Formula	Space group	Method	Result
Sn3W2Sc4C3	No. 15	DFT-r2SCAN	Sc 3d partial density of states at the Fermi level per eV per Sc atom 0.23; W 5d partial density of states at the Fermi level per eV per W atom 0.55; Sn 5s partial density of states at the Fermi level per eV per Sn atom 0.019; Sn 5p partial density of states at the Fermi level per eV per Sn atom 0.15; C 2p partial density of states at the Fermi level per eV per C atom 0.062
Ni2Ca3	No. 148	DFT-r2SCAN	Ca 3d partial density of states at the Fermi level per eV per Ca atom 0.28; Ni 3d partial density of states at the Fermi level per eV per Ni atom 0.35
HfZr3In2C2	P3m1	DFT-r2SCAN	Hf 5d partial density of states at the Fermi level per eV per Hf atom 0.35; Zr 4d partial density of states at the Fermi level per eV per Zr atom 0.40; In 5s partial density of states at the Fermi level per eV per In atom 0.031; In 5p partial density of states at the Fermi level per eV per In atom 0.12; C 2p partial density of states at the Fermi level per eV per C atom 0.029
In2Pt3Ba	No. 191	DFT-r2SCAN	Ba 5d partial density of states at the Fermi level per eV per Ba atom 0.19; Pt 5d partial density of states at the Fermi level per eV per Pt atom 0.18; In 5s partial density of states at the Fermi level per eV per In atom 0.062; In 5p partial density of states at the Fermi level per eV per In atom 0.27